## LuCu2Si2 in I4/mmm
PBEsol+D3 results
computed band gap: 0.00 eV
lab value: band gap = 0 eV (a metal, no gap)

## PtPd₂P in No. 62
DFT (r2SCAN) results
formation energy: -0.44 eV per atom

## NiSbP in No. 198
DFT (r2SCAN) results
states at the Fermi level: 0.25 per eV per atom

## GaHf₂Sb₃ in No. 115
PBEsol+SOC results
resistivity at 300 K (a): 25 μΩ cm
resistivity at 300 K (c): 100 μΩ cm